Computed values

Task: estimate the r²SCAN result for β-Sn3N4.
Answer: unit cell volume (Z = 2) 233.6 Å³

Q: What does BLYP give for Cd4Se3S [P-43m]?
A: The unit cell volume is 246.9 Å³ and the number of formula units Z is 1.

Task: estimate the PBEsol+D3 result for chalcopyrite CuBS2.
Answer: unit cell volume 219.2 Å³ and number of atoms in the cell 16

Task: estimate the PET-OMat-S (machine-learned potential) result for Ru2Cu [Fm-3m].
Answer: unit cell volume (12 atoms) 179.8 Å³

Task: estimate the PBEsol result for LiNi3Cu3Ge [Amm2].
Answer: unit cell volume (16 atoms) 179.9 Å³

Q: What does r2SCAN+rVV10 give for Pb4CdS3Se2 [I4mm]?
A: The volume of the conventional unit cell is 523.3 Å³, the number of atoms in the cell is 20 and the volume per atom is 26.17 Å³.

Q: What does r²SCAN give for ordered Hf0.5Ti0.5O2 [P2/c]?
A: The unit cell volume (12 atoms) is 132.9 Å³ and the volume per atom is 11.07 Å³.

Q: What does PET-OMat-S (machine-learned potential) give for InGaSeTe [Fmmm]?
A: The unit cell volume is 939.7 Å³ and the number of atoms in the cell is 32.

Task: estimate the PET-OMat-S (machine-learned potential) result for B1 ScSb.
Answer: cell volume (8 atoms) 204.7 Å³ and volume per atom 25.59 Å³

Q: What does HSE06 give for InGaAl5Sb7 [R3m]?
A: The unit-cell volume (hexagonal axes, 42 atoms) is 1263 Å³ and the volume per atom is 30.07 Å³.

Task: estimate the r2SCAN+rVV10 result for LuBC [Cmcm].
Answer: cell volume (Z = 4) 141.4 Å³

Task: estimate the r²SCAN result for Ba2Yb(BO3)2Cl [P21/m].
Answer: unit cell volume 377.3 Å³ and number of formula units Z 2

Q: What does HSE06+D3 give for α-CO [P2_13]?
A: The unit cell volume (8 atoms) is 176.2 Å³.

Task: estimate the HSE06 result for NaAg3HfTe4 [P-43m].
Answer: volume of the unit cell (Z = 1) 297.5 Å³ and volume per atom 33.06 Å³

Task: estimate the PBE result for Ca2CrSnO6 [P2_1/c].
Answer: unit-cell volume (Z = 2) 235.4 Å³

Q: What does r2SCAN+D4 give for Na5PO4Te [P4/nmm]?
A: The conventional cell volume (22 atoms) is 411.2 Å³.

Task: estimate the r²SCAN result for PtTiTe4 [P2/m].
Answer: conventional cell volume 173.6 Å³, number of atoms in the cell 6 and volume per atom 28.94 Å³

Q: What does HSE06 give for α-Sn [Fd-3m]?
A: The cell volume (8 atoms) is 281.9 Å³.

Q: What does r²SCAN give for SnZn2SeS2 [C2/m]?
A: The unit cell volume (24 atoms) is 541.9 Å³ and the volume per atom is 22.58 Å³.

Q: What does OFR2 give for Ti6Al2C [Fm-3m]?
A: The unit cell volume (Z = 4) is 562.7 Å³ and the volume per atom is 15.63 Å³.

Task: estimate the MACE-MPA-0 (machine-learned potential) result for YTiC [P4/nmm].
Answer: unit cell volume (6 atoms) 104.5 Å³

Q: What does r2SCAN+D4 give for SiS2 [P2_1/c]?
A: The volume of the conventional unit cell (12 atoms) is 277.0 Å³.

Task: estimate the r²SCAN result for SnGe2O3 [P4/mmm].
Answer: unit cell volume 165.3 Å³, number of atoms in the cell 12 and volume per atom 13.78 Å³

Task: estimate the r2SCAN+D3(BJ) result for Ba2NH [P-3m1].
Answer: unit cell volume 89.85 Å³, number of formula units Z 1 and volume per atom 22.46 Å³

Task: estimate the PBE result for CoSi2 [I4/mmm].
Answer: unit cell volume 72.61 Å³ and number of formula units Z 2

Task: estimate the r²SCAN result for La4Cu3O4S4 [I-42m].
Answer: cell volume V 533.4 Å³ and number of atoms in the cell 30

Task: estimate the PET-OMat-S (machine-learned potential) result for VMo5 [Cmmm].
Answer: conventional cell volume 184.5 Å³ and number of atoms in the cell 12

Q: What does HISS give for ZrInGa2 [I-4m2]?
A: The cell volume V (8 atoms) is 149.8 Å³.

Q: What does PET-OMat-S (machine-learned potential) give for Pt7Sb [Fm-3m]?
A: The cell volume V is 519.7 Å³ and the number of atoms in the cell is 32.

Task: estimate the r²SCAN result for CaMnPt6Al2 [I4/mmm].
Answer: cell volume V (20 atoms) 331.6 Å³

Q: What does r²SCAN give for Eu3P3N7 [P2/c]?
A: The cell volume V (Z = 2) is 344.0 Å³.

Q: What does PBEsol give for Ru3RhCo2Al6 [P2/m]?
A: The cell volume is 151.0 Å³ and the number of atoms in the cell is 12.